DFT results

* NaMgAs (P4/nmm): DFT (PBEsol) unit cell volume 136.3 Å³, number of atoms in the cell 6
* AlRhCu6 (P-6m2): DFT (PBE) unit cell volume (Z = 1) 100.8 Å³, volume per atom 12.60 Å³
* GaBiO2 (C2/m): r2SCAN meta-GGA unit cell volume (8 atoms) 116.0 Å³
* rhombohedral lanthanum orthoferrite: HSE06 hybrid DFT unit cell volume (hexagonal axes) 361.8 Å³, number of formula units Z 6, volume per atom 12.06 Å³
* cubic perovskite caesium germanium bromide: DFT (PBEsol) unit cell volume (5 atoms) 166.0 Å³
* WRu3 (Imm2): r2SCAN meta-GGA unit cell volume (8 atoms) 113.1 Å³
* RhGa3 (P42/mnm): SCAN unit cell volume 273.0 Å³, number of formula units Z 4, volume per atom 17.06 Å³
* Rb3LaPu2Se6 (C2/m): r2SCAN+rVV10 unit cell volume (24 atoms) 777.8 Å³
* OsPS (P21/c): r2SCAN meta-GGA unit cell volume (Z = 4) 182.3 Å³
* Ba2PbV6O18 (C222): MACE-MPA-0 (machine-learned potential) unit cell volume (54 atoms) 880.9 Å³
* CaMg2Zn2In2 (R-3m): r2SCAN meta-GGA unit cell volume (hexagonal axes) 480.9 Å³, number of atoms in the cell 21
* Ag16ZrSi7S24 (P1): r2SCANh unit cell volume (Z = 1) 1048 Å³, volume per atom 21.84 Å³